DFT results

Formula & Space group & System & Method & Remark & Result & measured \\
\hline
RhPS & P2$_{1}$3 & - & MACE-MPA-0 (machine-learned potential) & - & frequency of the highest optical mode at Γ in the computed cell 391.6 cm^-1 & - \\
K2CuMnSe4 & Fddd & - & r²SCAN+rVV10 & - & volume magnetization μ$_{0M}$ 0.11 T; electron spin polarisation at ε$_{F}$ 100 % & - \\
Zr8Ag & I4/mmm & - & r²SCAN & - & imaginary dielectric function ε$_{2}$ (interband only) at 0.5 eV 99; imaginary dielectric function ε$_{2}$ (interband only) at 0.75 eV 68; imaginary dielectric function ε$_{2}$ (interband only) at 1 eV 46; imaginary dielectric function ε$_{2}$ (interband only) at 1.25 eV 30; imaginary dielectric function ε$_{2}$ (interband only) at 1.5 eV 22; imaginary dielectric function ε$_{2}$ (interband only) at 2 eV 16 & - \\
(100)-oriented CsCl-type CdLu surface & - & outermost layer Cd, subsurface Lu and, on the other side, outermost layer Lu, subsurface Cd & r²SCAN & - & mean E$_{surf}$ 1.34 J/m²; average tensile surface stress (τ$_{11}$ + τ$_{22}$)/2 1.3 N/m & - \\
AgInTeS4 & Imma & - & r²SCAN & - & per-atom electron population of the occupied Ag(4d) states 9.8; occupied Ag 4d band center relative to the valence band maximum -3.01 eV; per-atom electron population of the occupied In(5s) states 0.9; occupied In 5s band center relative to the valence band maximum -6.39 eV; per-atom electron population of the occupied In(5p) states 1.6; per-atom electron population of the occupied Te(5s) states 2.0 & - \\
AgRb$_{3}$ & P2$_{1}$/m & wavelength: 633, thickness: 10 & r²SCAN & - & absolute reflectance anisotropy between polarizations at 633 nm 34 points & - \\
Ru$_{5}$FeTi$_{6}$ & Immm & - & r²SCAN & - & bare intraband plasma frequency ħω_p 4.33 eV; smallest principal value of unscreened ħω_p 4.15 eV; lowest-energy plasmon 10.78 eV; solar absorptivity of the opaque material 44 %; luminous transmittance of a 10 nm thick film 10 %; hyperbolic spectral bandwidth Δ(ħω) 0.00 eV & - \\
MnPO3F·2H2O & P-1 & - & r²SCAN+U+rVV10 & - & volume 9 Å³ per atom & - \\
Ti3ON & R3c & - & r²SCAN & - & bulk modulus K 229 GPa & - \\
MnZn$_{2}$CuS$_{4}$ & I-42m & at a temperature of 300 K & r²SCAN & - & upper cut-off frequency enclosing 50% of the integrated spectral thermal conductivity κ(ω) for 100 nm grains 61 cm^-1; upper cut-off frequency enclosing 90% of the integrated spectral thermal conductivity κ(ω) for 100 nm grains 125 cm^-1 & - \\
ordered InSe$_{0.5}$S$_{0.5}$ & - & freestanding sheet & PBEsol & - & calculated minimum vertical band gap 1.836 eV & - \\
RuPbBa$_{2}$O$_{6}$ & I4/m & neutral antisite Pb on the Ba sublattice (Pb$_\text{Ba}$), supercell size: 30 atoms & r²SCAN & - & electronic density of states near the Fermi level (within about 0.4 eV) 0.143 states/eV per atom; degree of spin polarisation around E$_{F}$ 12.64 %; total spin magnetic moment of the cell 9.065 μB; highest spin moment of any atom 1.817 μB & - \\
SrP2O6 & P-1 & - & HSE06 & - & calculated lowest direct bandgap 7.31 eV; calculated band-gap energy (incl. SOC) 7.21 eV & SrP2O6 (amorphous): optical gap = 6.8 eV (metaphosphate glass, thin sample, edge at 180 nm, VUV transmission edge) \\
Bi$_{3}$GaHf$_{2}$ & P-4m2 & - & r²SCAN & - & volume 24 Å³ per atom & - \\
BaHAsO4·H2O & Pbca & - & r²SCAN & - & r2SCAN band gap without spin-orbit coupling 4.96 eV & - \\
Sc$_{8}$Ge$_{4}$N & R-3m & external pressure of 5 GPa & PBEsol & doubtful: the average over energy may be far from the value at the Fermi level itself, and can even change the other way & electronic density of states near the Fermi level (within about 0.4 eV) 0.833 states/eV per atom & - \\
monoclinic zirconia & P2$_{1}$/c & Ga–Ge defect pair (Ga$_\text{Zr}$–Ge$_\text{Zr}$) & r²SCAN & the host may rearrange around Ga_Zr–Ge_Zr(+1); the host may rearrange around Ga_Zr–Ge_Zr(+2); a level of Ga_Zr–Ge_Zr may be missing & ε(2+/1+) − E$_{v}$ -0.22 eV & - \\
rhombohedral boron nitride & - & external pressure of 4.5 GPa & rev-vdW-DF2 & doubtful: two programs disagree under rev-vdW-DF2 & isotropic average of the lattice thermal conductivity tensor at 300 K 337.2 W m-1 K-1; basal-plane (⊥ c) lattice thermal conductivity at T = 300 K 492.3 W m-1 K-1; Tr(κ$_{L}$)/3 at 300 K with zero isotopic mass variance 394.9 W m-1 K-1 & BN (cubic, F-43m) at ambient pressure: thermal conductivity = 6 W/(cm K) (300 K); BN (hexagonal, P63/mmc) at ambient pressure: thermal conductivity = 400 W/(m K) (in the basal plane) \\
Cs5SiP3 & Pnma & - & r²SCAN+rVV10 & - & electron effective mass m$_{e}$* along the b direction 1.0 m₀; conduction-band effective mass along a 1.4 m₀; effective electron mass in the c direction 10 m₀ & - \\
Sc3AlN & Cmmm & - & r²SCAN & - & imaginary dielectric function ε$_{2}$ (interband only) at 3 eV 14; imaginary dielectric function ε$_{2}$ (interband only) at 5 eV 8.5 & - \\
NiMnZr$_{4}$ & I422 & - & r²SCAN & - & N(E$_{F}$) 1.20 per eV per atom & - \\
W$_{2}$Ta$_{2}$O$_{11}$ & R-3m & - & r²SCAN+rVV10 shifted to the HSE06 gap & - & refractive index n (λ → ∞) 2.01; high-frequency dielectric constant 4.02; n at 589 nm 2.06; optical birefringence (λ → ∞) 0.022; refractive-index anisotropy at 589 nm 0.022; reciprocal dispersive power 26 & - \\
IrYSi$_{3}$ & I4mm & - & r²SCAN & - & bare intraband plasma frequency ħω_p 4.20 eV; lowest-energy plasmon 18.65 eV; solar absorptivity of the opaque material 44 %; luminous transmittance of a 10 nm thick film 21 %; hyperbolic spectral bandwidth Δ(ħω) 0.00 eV; average imaginary part of the interband relative permittivity (800–2500 nm) 27 & - \\
Sm4Ti3O12 & R-3 & temperature: 300 & HSE06 & - & largest eigenvalue of the κ$_{l}$ tensor at 300 K (HSE06 + BTE) 1.74 W m-1 K-1; average isotopically pure lattice thermal conductivity at 300 K (BTE, HSE06) 1.66 W m-1 K-1; four-phonon scattering fraction for heat-carrying phonons at 300 K (BTE, HSE06) 26.2 %; mean free path above which phonons carry half of the heat at 300 K (Boltzmann transport, HSE06) 1.0 nm; 300 K lattice thermal conductivity (LTC) along a from the Peierls–Boltzmann equation using HSE06 1.74 W m-1 K-1; BTE-calculated LTC along the b axis at 300 K using HSE06 1.74 W m-1 K-1 & - \\